[DFT (r2SCAN)] LiCa₄B₃N₆ (Im3̄m, No. 229): average partial charge on lithium by Bader partitioning = 0.90 e, average partial charge on calcium by Bader partitioning = 1.54 e, average partial charge on boron by Bader partitioning = 2.09 e, average partial charge on nitrogen by Bader partitioning = -2.22 e
[DFT (r2SCAN)] La₂MgGa₇ intermetallic (P4̄m2, No. 115): average partial charge on lanthanum by Bader partitioning = 1.42 e, average partial charge on magnesium by Bader partitioning = 1.49 e, average partial charge on gallium by Bader partitioning = -0.62 e
[DFT (r2SCAN)] Ca₃EuPt₂Si₆ (calcium europium platinum silicide) (P6/mmm, No. 191): average partial charge on calcium by Bader partitioning = 1.44 e, average partial charge on europium by Bader partitioning = 1.32 e, average partial charge on platinum by Bader partitioning = -1.80 e, average partial charge on silicon by Bader partitioning = -0.34 e
[DFT (r2SCAN)] SrCaPtAg intermetallic (F4̄3m, No. 216): average partial charge on strontium by Bader partitioning = 1.31 e, average partial charge on calcium by Bader partitioning = 1.36 e, average partial charge on platinum by Bader partitioning = -1.76 e, average partial charge on silver by Bader partitioning = -0.92 e